Q: What does mBEEF give for intermetallic TaNb6 in I4/mmm?
A: The atomic volume is 17.5 Å3/atom.

Task: estimate the r²SCAN + SOC result for AgCuIn2Te4 (silver copper indium telluride) in I-42m (remark: The undoped crystal's own electrons and holes change the coefficient by 10 μV/K or more up to 10¹⁸ per cm³ at 300 K, up to 10¹⁹ at 600 K and up to 10²⁰ at 900 K, and the second set's often at heavier doping and lower temperature too. Those values, of which some even have their sign reversed, hang on the gap, and on giving electrons and holes the same relaxation time. r2SCAN usually makes a gap too narrow. HSE06 gives these bands a gap of 0.52 eV).
Answer: Seebeck coefficient S (undoped, DOS scattering, 300 K) -128 μV K⁻¹, Seebeck coefficient S (undoped, DOS scattering, 600 K) -70 μV K⁻¹ and Seebeck coefficient S (undoped, DOS scattering, 900 K) -57 μV K⁻¹

Task: estimate the r²SCAN+U result for NaNi(SO4)F·2H2O in P21/m.
Answer: highest phonon frequency ω_max 3637 cm⁻¹, maximum longitudinal phonon frequency at the Gamma point 3637 cm⁻¹, average phonon frequency 794 cm⁻¹, Debye temperature from the first moment of the phonon density of states 1523 K, max. phononic bandgap width 1733 cm⁻¹ and ZPVE 147.6 meV/atom

Task: estimate the DFT (PBEsol) result for the (010) surface of La2PtSn2 in C2/m (7.0 Å film).
Answer: work function Φ 3.54 eV

Q: What does r2SCAN meta-GGA give for Be on Ga's site next to P on N's site in wurtzite GaN in P63mc (remark: Be_Ga–P_N(+5) can rearrange into a lower defect; Be_Ga–P_N(+5) has rearranged away from the named sites; Be_Ga–P_N(+5) may not be converged; Be_Ga–P_N can rearrange into a lower defect)?
A: The metastable (+4/+5) charge transition level above the VBM is -0.06 eV.

Task: estimate the r²SCAN+rVV10 result for barium tellurite in P21/c.
Answer: number of electrons in occupied 5p states per Ba atom 5.9, occupied Ba 5p band centre relative to the VBM -10.62 eV, number of electrons in occupied 5s states per Te atom 1.3, occupied Te 5s band centre relative to the VBM -7.75 eV, number of electrons in occupied 5p states per Te atom 2.0 and occupied Te 5p band centre relative to the VBM -3.75 eV

Q: What does rMS-RPBEl give for In5PAs2Sb2 in R3m?
A: The DOS within ~0.2 eV of EF is 0.036 states/eV per atom.

Task: estimate the optB86b-vdW result for Ge3TeSe2 in P-3m1.
Answer: theoretical density 5.49 g/cm³, energy relative to competing phases 21 meV/atom and density of states at the Fermi energy 0.09 per eV per atom